We ran r²SCAN+rVV10 on W(110) on top of WSi2(101) and found that its work of separation is 4.57 J/m², its work of adhesion (at most twice the metal's surface energy) is 4.57 J/m², its contact angle is 80 degrees and its spacing is 1.86 Å. We ran r²SCAN on Y3Rh2Sn (space group P4/mmm) and found that its states at the Fermi level is 0.43 per eV per atom. When TiNb2CN2 (space group P3m1) is calculated with HSE, the volume is 10.6 Å³ per atom. We ran r²SCAN+rVV10 on LaYTe6 (space group Amm2, No. 38) and found that its layer spacing in the crystal is 13.09 Å and its shortest contact between layers is 4.32 Å. We ran r²SCAN on In2VF6 (space group P21/c, No. 14) and found that its volume is 17.0 Å³ per atom. When a film of orthorhombic PtSi(101) on tetragonal YSi2(103) is calculated with r²SCAN+rVV10, the work of separation is 2.26 J/m², the shortest distance across is 2.27 Å and the contact potential is 0.714 eV. We ran HSE on Sn2S5 (space group C2/m, No. 12) and found that its energy of formation is 0.04 eV per atom. We ran r²SCAN+rVV10 on TlBeBr3 (space group C2/m, No. 12) and found that its energy above hull is 0.0 meV/atom, its cohesive energy is 3.23 eV/atom, its density is 5.36 g/cm³ and its formation energy with spin-orbit coupling is -1.051 eV/atom. When K12WO6 (space group R-3) is calculated with r²SCAN, the width of the clear window above the lowest plasmon is 2.46 eV, the width of the hyperbolic range of photon energy is 0.00 eV, the chroma C* is 60, the lightness L* is 53, the redness a* is 19 and the yellowness b* is 57. We ran LDA on neptunium nitride (NpN) (space group P63mc, No. 186) and found that its net moment is 1.95 μB per atom. Measurements on NpN (NaCl type, Fm-3m) find a saturation moment per atom of 0.7 μB (extrapolated to 0 K). We ran r²SCAN on Mg2Cr3TiS8 (space group R-3m, No. 166) and found that its volume is 19.2 Å³ per atom. When Rb2InGaH4 (space group Amm2, No. 38) is calculated with PET-OMAD-S+D3(BJ) (machine-learned potential), the lowest optical phonon at the zone centre (negative if imaginary) is 67.24 cm⁻¹.